Crystal; Space group; Method; Result
MgPt2In3; R3m; PET-OMat-S (machine-learned potential); cell volume (hexagonal axes, Z = 3) 399.1 Å³
InCoMg; P42/mmc; r²SCAN; "conventional cell volume (Z = 2) 113.2 Å³; volume per atom 18.87 Å³"
NbP (niobium phosphide); I41md; PET-MAD-S 1.6+D3(BJ) (machine-learned potential); unit cell volume (8 atoms) 125.6 Å³
Be2TiSi; R-3m; r²SCAN; "unit-cell volume (hexagonal axes) 404.6 Å³; number of atoms in the cell 36"
YScSe3; C2; r²SCAN+rVV10; "unit cell volume 517.6 Å³; number of atoms in the cell 20"
Pb2K2Se3; C2/m; GGA-PBEsol; cell volume V (14 atoms) 508.8 Å³
LaCoGeN; P4/nmm; GGA-PBEsol; "conventional cell volume 124.1 Å³; number of formula units Z 2"
simple cubic arsenic; -; PET-MAD-S 1.6 (machine-learned potential); "volume of the unit cell 19.96 Å³; number of atoms in the cell 1; volume per atom 19.96 Å³"
Cu8PdNi3Si4; Immm; r²SCAN; cell volume (Z = 2) 368.8 Å³
Zn2Ag9La3; Immm; r²SCAN; unit cell volume (Z = 2) 606.2 Å³
Ag2GeO3; Cmc21; GGA-PBEsol; cell volume (24 atoms) 334.6 Å³
HgCu2SiSe4; I-4; GGA-PBE; "unit cell volume 373.6 Å³; number of atoms in the cell 16"